CsRbNa2Cd2O4 (Cm)
functional: AM05
cell volume per atom: 19.4 Å³ per atom